Calculated properties

With r²SCAN, we obtain for the (3-2-12) surface plane of Ta6Ni7Sn7 (R3, rhombohedral) (nonmagnetic calculation) a surface energy γ of 2.0 J m-2.
Calculations on holes in Mg3MoN4 (Pmn21) with HSE06 with spin–orbit coupling yield a Seebeck coefficient (1e+18 cm⁻³ doping, 900 K) of 847 uV/K, a Seebeck coefficient (1e+19 cm⁻³ doping, 900 K) of 648 uV/K, a Seebeck coefficient (1e+20 cm⁻³ doping, 900 K) of 450 uV/K and a Seebeck coefficient (1e+21 cm⁻³ doping, 900 K) of 256 uV/K.
Calculations on η-W4Co2C with r²SCAN yield a bandgap calculated with spin–orbit coupling (SOC) of 0.00 eV.
With r²SCAN with HSE06 band edges, we obtain for O_i in Ba2ZnO3 (C2/c, monoclinic) (remark: further charges may be stable) a charge-state transition level (0/-) referenced to the VBM of 2.10 eV, a charge-state transition level (0/-) under the CBM of 2.31 eV, a charge-state transition level (-/2-) referenced to the VBM of 2.21 eV and a charge-state transition level (-/2-) under the CBM of 2.19 eV.
With HSE, we obtain for CuGaTe4Cl4 (P2_1/c, monoclinic) a computed VBM–CBM gap of 1.4 eV.
Calculations on Rb2PbF4 (Pbam) with r²SCAN yield a computed VBM–CBM gap of 4.1 eV.
With HSE, we obtain for the (210) surface plane of Sr3NF3 (Pm-3m, cubic) (Sr2NF termination above SrF2, from the bulk band edges) a surface ionization energy of 2.7 eV.
Calculations on Y3Se (P-6m2, hexagonal) with r²SCAN+rVV10 yield a number of interstitial electrons per formula unit of 0.15.